r2SCAN meta-GGA predicts that YHf2Co2 (space group I4/mmm) has an interband ε2 (0.5 eV) of 38, an interband ε2 (0.75 eV) of 37, an interband ε2 (1 eV) of 23, an interband ε2 (1.25 eV) of 25, an interband ε2 (1.5 eV) of 22 and an interband ε2 (2 eV) of 20.

r2SCAN meta-GGA gives Mg5Sc3 (space group Im-3m) a reflectance (450 nm) of 51 %, a reflectance (550 nm) of 53 %, a reflectance (633 nm) of 62 % and a reflectance (650 nm) of 62 %.

r2SCAN meta-GGA predicts that Ni7Rh (space group Fm-3m) has an absorption of a small sphere in water (400 to 700 nm) of 11 μm²/μm³ and an absorption of a small sphere in water (700 to 1350 nm) of 3.3 μm²/μm³.

r2SCAN meta-GGA predicts that amorphous Ge0.7Hf0.3O2 on 4H-SiC (remark: a learned potential made the glass) has an insulator density of 4.698 g/cm³ and an insulator's optical permittivity of 2.821.

r2SCAN meta-GGA gives Ca2PtCu (space group Amm2) a mean Bader basin volume (Ca) of 14.9 Å³, a mean Bader basin volume (Pt) of 35.7 Å³ and a mean Bader basin volume (Cu) of 26.8 Å³.

r²SCAN+rVV10 gives Sc4Bi2SbSe (space group P2/m) a states at the Fermi level per eV per atom of its element (Sc 3d) of 0.53, a states at the Fermi level per eV per atom of its element (Bi 6s) of 0.002, a states at the Fermi level per eV per atom of its element (Bi 6p) of 0.084, a states at the Fermi level per eV per atom of its element (Sb 5s) of 0.003, a states at the Fermi level per eV per atom of its element (Sb 5p) of 0.064 and a states at the Fermi level per eV per atom of its element (Se 4p) of 0.041.

HSE06 hybrid DFT predicts that O5Pb3 (space group Cmce) has a calculated least direct gap of 1.93 eV, a calculated band gap with spin-orbit coupling of 1.96 eV and a calculated least direct gap with spin-orbit coupling of 1.96 eV.

r2SCAN meta-GGA gives Ga7Sr2Zn (space group P-4m2) a permittivity at 633 nm (ε1) of 4.5 and a permittivity at 633 nm (ε2) of 32.

r2SCAN meta-GGA gives MgNSc3 (space group C2/m) a net moment of 0.00 μB/atom.

r²SCAN+U gives CuO3Sn (space group Ibca) an energy of formation of -1.44 eV/atom.

r2SCAN meta-GGA gives Y2Au3Al4Ge (space group P-4m2) a resistivity times mean free path along worst axis of 32.2 ×10⁻¹⁶ Ω m².

r²SCAN+U shifted to the HSE06 gap gives KMnF3 (space group I4/mcm) a refractive index at long wavelengths of 1.47, an electronic permittivity of 2.17, a refractive index at 589 nm of 1.48, a birefringence at long wavelengths of 0.002, a birefringence at 589 nm of 0.003 and a Abbe number of 75. Experimentally, KMnF3 (cubic perovskite, Pm-3m) has an electronic permittivity of 2.1. Experimentally, KMnF3 (cubic, Pm-3m) has a refractive index of 1.4472 (at 579.1 nm, 298 K).

r²SCAN+rVV10 predicts that the Pt(110)/GdTaO4(001) interface has a shortest distance across of 2.03 Å and an interface dipole of 0.491 eV.

r²SCAN+rVV10 predicts that C13H9F2NO (space group P-1) has a mean electron mass of 10.00 m_e.

r2SCAN meta-GGA gives Al2Ir3Mg (space group Cmmm) an absorption of a small sphere in water (400 to 700 nm) of 17 μm²/μm³ and an absorption of a small sphere in water (700 to 1350 nm) of 9.6 μm²/μm³.

r²SCAN+rVV10 gives P4Sb2Zn3 (space group P2_1/c) (NSP calculation) a volume of 22.8 Å³/atom.

HSE06 hybrid DFT predicts that MgNaSb (space group P4/nmm) has a calculated least direct gap of 1.72 eV.

r²SCAN+U predicts that CaMg14O16Ti (space group Pmmm) has a field gradient Vzz (Ca) of -3.49 ×10²¹ V/m², a field gradient's asymmetry (Ca) of 0.57, a quadrupole coupling size (Ca) of 3.44 MHz, a highest NQR line (Ca) of 0.713 MHz, a field gradient Vzz (Ti) of 4.51 ×10²¹ V/m² and a field gradient's asymmetry (Ti) of 0.85.

HSE06 hybrid DFT gives Br6CsKPu (space group P-31c) a calculated band gap of 2.26 eV.

MS-PBEl predicts that Co4Ni (space group I4/m) (remark: doubtful: it includes the strain energy of another functional's geometry) has an energy of formation of -0.04 eV/atom.

r2SCAN meta-GGA gives HgI2Yb (space group P-3m1) a density of 6.36 g/cm³ and a cohesive energy of 2.52 eV/atom.

r²SCAN shifted to the HSE06 gap predicts that BiCaO6SrY (space group P-4n2) has a refractive index at 589 nm (across c) of 2.01 and a refractive index at 589 nm (along c) of 2.03.

r²SCAN+rVV10 gives Ac3Rb4S8Sc (space group R-3m) an energy of formation of -2.10 eV/atom.

HSE06 hybrid DFT gives the AsPU (100) surface (space group P4/nmm) (3.8 Å thick film) (remark: doubtful: a missing or small moment may come from starting with too little spin, or none) a calculated smallest direct gap of 1.419 eV and a largest spin moment on one atom of 0.000 μB.

phonons at Γ and the response to a field (r²SCAN+rVV10) gives Li2O2Pd (space group Immm) a static permittivity, as AMSET was given it of 10.3 and a polar phonon's effective energy of 73 meV.

DFT (PBEsol) predicts that In3SbTe2 (space group Immm) (at 0.5 GPa) (remark: without LO-TO splitting) has a top optical phonon of 132 cm-1.

r²SCAN+rVV10 predicts that the CaTi2O4(001)/cubic TaN(100) interface has a work of separation of 2.05 J/m², a shortest distance across of 2.13 Å and a contact potential of -0.282 eV.

r²SCAN+U gives AsNiO4Tl (space group R-3) a largest spin moment within a sphere of 1.71 μB.

r2SCAN meta-GGA gives CdCl2-type Cl2Fe a lattice constant a of 3.571 Å and a lattice constant c of 18.243 Å. Measurements on it find a = 3.58, c = 17.55 Å (CdCl2 type, X-ray powder diffraction).

r2SCAN meta-GGA gives Cu8InMg3 (space group R3m) an interband ε2 (3 eV) of 8.1 and an interband ε2 (5 eV) of 4.6.

r²SCAN+rVV10 with HSE06 band edges gives Ge2Sb2Te5(0001) on CaTiSiO5(100) a valence offset (film less substrate) of 3.45 eV and a conduction offset (film less substrate) of -0.954 eV.

r²SCAN+rVV10 gives I41/amd Sn(110) on C2/m Zn2V2O7(111) (remark: this method failed a lab check: work of separation) a work of separation of 0.71 J/m².